wolframite-type gallium orthotantalate (space group P2/c) / DFT (r2SCAN) / specific heat capacity at 300 K: 0.355 J g⁻¹ K⁻¹
CaLa2Pd9 (space group R-3m) / DFT (r2SCAN) / DOS(EF): 0.45 per eV per atom
MnFe3Si4 (space group R3) / DFT (r2SCAN) / rigidity modulus: 115 GPa / elastic modulus: 292 GPa / Poisson's ratio (μ): 0.27 / ρ: 6.25 g/cm3 / bulk modulus (K): 210 GPa / universal elastic anisotropy (AU): 0.03
Sr2Ni2Ga3 (space group C2/m) / DFT (r2SCAN) / C11: 107 GPa / C12: 40.8 GPa / C13: 25.8 GPa / C22: 136 GPa / C23: 57.1 GPa / C33: 129 GPa
PdSb4 (space group P2_1/c) / r²SCAN+rVV10 / Fermi-level DOS projected onto Pd 4d orbitals (per eV per Pd atom): 0.27 / Fermi-level DOS projected onto Sb 5s orbitals (per eV per Sb atom): 0.064 / Fermi-level DOS projected onto Sb 5p orbitals (per eV per Sb atom): 0.29
TaB2 (space group I41/amd), (100) surface, 7.9 Å film / BEEF-vdW (remark: doubtful: it includes the strain energy of another functional's geometry) / E_surf: 2.61 J/m2
F-43m GaAs(110) on I-42d CuInS2(110) / hybrid DFT (HSE06) / valence band offset ΔEv (positive if lower in the substrate): 0.52 eV
uranium trisilicide(111) surface (space group Pm-3m) / DFT (r2SCAN) / work function: 3.83 eV
Bi2GeS4 (space group Pnma) / r²SCAN+rVV10 / per-atom electron population of the occupied S(3p) states: 4.6 / sulfur 3p band centre (filled states only, valence band top at zero): -2.54 eV
Cu2Sb-type manganese aluminum germanide (space group P4/nmm) / DFT (r2SCAN) (remark: without LO-TO splitting) / highest-frequency Γ mode without LO–TO splitting: 345 cm⁻¹
Dy(SeO3)Cl (space group Pnma) / DFT (r2SCAN) / Dy-projected mean phonon frequency: 132 cm⁻¹ / Se-projected mean phonon frequency: 258 cm⁻¹ / Cl-projected mean phonon frequency: 144 cm⁻¹ / O-projected mean phonon frequency: 431 cm⁻¹
CsTl5Br6 (space group C2/m) / r²SCAN+rVV10 / energy above the convex hull: 41 meV per atom / cohesive energy per atom: 2.88 eV atom⁻¹ / ρ: 6.02 g/cm3 / spin-orbit-corrected formation energy per atom: -1.026 eV atom⁻¹
amorphous Mo40Al23Y20Zr17 / DFT (r2SCAN) (remark: a learned potential made the glass; this method failed its lab check) / total thermal conductivity λ at T = 600 K: 8.88 W/(m·K)
TlTbSe2 (space group R-3m), hole carriers / hybrid DFT (HSE06) / S (300 K, doping 1e+18 cm⁻³): 329 uV/K / S (300 K, doping 1e+19 cm⁻³): 148 uV/K / S (300 K, doping 1e+20 cm⁻³): 42 uV/K
Ta2Se9 (space group P-1) / r²SCAN+rVV10 / per-atom electron population of the occupied Ta(5d) states: 4.0 / per-atom electron population of the occupied Se(4p) states: 4.2 / selenium 4p band centre (filled states only, valence band top at zero): -3.65 eV
amorphous Al0.6Si0.23Ta0.17O1.78 / r²SCAN+rVV10 (remark: a learned potential made the glass) / minimum thermal conductivity κ_min at 300 K from the Cahill model: 1.1 W/(m·K) / Cahill-Pohl minimum thermal conductivity at high temperature: 1.3 W/(m·K) / longitudinal sound speed cL: 5.88 km/s / vT: 3.34 km/s
Sc5Pt2Sb (space group I4/mcm) / DFT (r2SCAN) / spectral extent of optical hyperbolicity: 0.00 eV / mean imaginary part of the interband dielectric function from 800 to 2500 nm: 37
weberite-type Ba2U2O7 / r²SCAN+U / compression modulus: 112 GPa
Y2SiO5 (space group P21/c), interstitial H / hybrid DFT (HSE06) / E(-1/+1) - E_VBM: 4.21 eV / E_CBM - E(-1/+1): 2.30 eV
fluorite-type radium difluoride, evaluated at temperature T = 300 K / DFT (r2SCAN) / 3rd-order/2nd-order force ratio in percent for thermal displacements with classical statistics: 25 / 4ph percentage of the scattering rate of heat-carrying modes: 11 / coherences' conductivity κC as a percentage of total lattice thermal conductivity: 1
gadolinium scandium oxide(10-11) surface (space group P6_3/mmc), a half-occupied layer of Gd termination above 2 O, from the bulk band edges / DFT (r2SCAN) / surface ionization potential: 4.76 eV
MgNiPd6 (space group P4/mmm) / r²SCAN + SOC / Ni orbital moment for magnetization along the c axis: 0.087 μB / orbital moment per Ni atom (M ∥ a): 0.107 μB
Li2MgCl4(210) surface (space group Fd-3m) / DFT (r2SCAN) / E_surf: 0.31 J/m2
La2CoRhO6(11-20) surface (space group R-3), 5.6 Å thin film / PET-OMat-S (machine-learned potential) / E_surf: 0.94 J/m2